Computed values

Calculations on Sc2Ta4O2Se11 (C2/m) with r2SCAN+rVV10 yield a total spin moment per formula unit of 0.00 μB. With r2SCAN+rVV10, we obtain for HgPt(CN)2 (P21) a total spin moment per formula unit of 0.00 μB. Calculations on BaPt2Sb2 (C2/m) with DFT (r2SCAN) yield a total spin moment per formula unit of 0.00 μB. With DFT (r2SCAN), we obtain for Ag8Ir8O27 (P-4m2) (remark: the magnetic order is undecided) a total spin moment per formula unit of 1.83 μB. With DFT (r2SCAN), we obtain for SrFe5P3 (Cmcm) a total spin moment per formula unit of 0.00 μB. Calculations on MnFe8Pd3 (Pmmm) with hybrid DFT (HSE06) (remark: another spin order may be lower) yield a total spin moment per formula unit of 29.75 μB. With DFT (r2SCAN), we obtain for Li2MgV3O8 (P31c) (remark: another spin order may be lower) a total spin moment per formula unit of 3.00 μB. Calculations on Ni2Pd11Sn3 (P4/mmm) with DFT (r2SCAN) (remark: the magnetic order is undecided) yield a total spin moment per formula unit of 3.05 μB. Calculations on Zn2TeSe (R3m) with HSE06+D3 yield a total spin moment per formula unit of 0.00 μB. Calculations on Cd(NO3)Cl (Pna21) with r2SCAN+rVV10 yield a total spin moment per formula unit of 0.00 μB. With DFT (PBEsol), we obtain for Sr2NiO4 (Fd-3m) a total spin moment per formula unit of 4.00 μB. Calculations on LuMn2Sn2 (I4/mmm) with SCAN+rVV10 (remark: not the ground state) yield a total spin moment per formula unit of 0.00 μB.